Within r2SCAN with HSE06 band edges, the H interstitial in perovskite calcium zirconium sulfide (#62) is found to have a transition level above valence band (+1/-1) of 1.92 eV and a transition level below conduction band (+1/-1) of 0.11 eV. Within PBE0, a Li–vacancy defect pair (Li_Zn–v_In) in IGZO (#10) (ordered arrangement of the alloy atoms) (remark: Li_Zn–v_In(-4) may not be converged; Li_Zn–v_In can rearrange into a lower defect) is found to have a transition level above valence band (-3/-4) of 2.71 eV. N on O's site next to Ti on Ga's site in β-Ga2O3 (C2/m) was studied in HSE06 hybrid DFT (remark: at or just beyond a band edge in HSE06), where its transition level above valence band (0/-1) equals 4.20 eV and its transition level below conduction band (0/-1) equals -0.02 eV. A F-on-S substitution in InScS3 (#36) (4a site at (0, 0.06, 0.75)) was studied in HSE06 hybrid DFT, where its transition level above valence band (+1/-1) equals 1.79 eV and its transition level below conduction band (+1/-1) equals 0.88 eV. A Ti-on-Y antisite defect in alpha-TiY2O5 (Wyckoff site 4c, atomic coordinates 0.14, 0.25, 0.56) was studied in DD-RSH-CAM, where its transition level above valence band (+2/+1) equals 1.49 eV, its transition level below conduction band (+2/+1) equals 5.42 eV, its transition level above valence band (+1/0) equals 3.71 eV and its transition level below conduction band (+1/0) equals 3.20 eV. Within r2SCAN with HSE06 band edges, interstitial H in Bi4V2O11 (Cm) (remark: further charges may be stable; The perfect crystal gains by a distortion that a defect or a carrier set off in another calculation, so it is probably unstable at 0 K, and these numbers are for the undistorted form) is found to have a transition level above valence band (+1/0) of 2.79 eV and a transition level below conduction band (+1/0) of 0.91 eV. Within r2SCAN with HSE06 band edges, a N-on-O substitution in bismuth selenite (#14) (4e site (0.49, 0.03, 0.3)) is found to have a transition level above valence band (+1/0) of 0.73 eV, a transition level below conduction band (+1/0) of 4.04 eV, a transition level above valence band (0/-1) of 1.54 eV and a transition level below conduction band (0/-1) of 3.24 eV. A Be–vacancy defect pair (Be_Al–v_Al) in wurtzite aluminum nitride was studied in r2SCAN meta-GGA (remark: Be_Al–v_Al(-4) may not be converged; Be_Al–v_Al can rearrange into a lower defect), where its transition level above valence band (-3/-4) equals 3.23 eV. Within DD-RSH-CAM, the Pd interstitial in B1 magnesium oxide is found to have a transition level above valence band (0/-1) of 8.57 eV and a transition level below conduction band (0/-1) of 0.00 eV. A missing O atom in scheelite-type strontium molybdate (#88) was studied in r2SCAN with HSE06 band edges (remark: further charges may be stable), where its transition level above valence band (+2/+1) equals 2.34 eV, its transition level below conduction band (+2/+1) equals 2.90 eV, its transition level above valence band (+1/0) equals 3.56 eV and its transition level below conduction band (+1/0) equals 1.68 eV. Within HSE06 hybrid DFT, a Cl-on-O substitution in tin(IV) iodate (#2) (2i site at (0.27, 0.14, 0.55)) is found to have a transition level above valence band (+1/-1) of 2.61 eV and a transition level below conduction band (+1/-1) of 1.60 eV. A P-on-O antisite defect in Sr3BO3P (#194) was studied in r2SCAN with HSE06 band edges (remark: further charges may be stable), where its transition level above valence band (+3/+1) equals 0.42 eV, its transition level below conduction band (+3/+1) equals 2.49 eV, its transition level above valence band (+1/-1) equals 1.65 eV and its transition level below conduction band (+1/-1) equals 1.26 eV.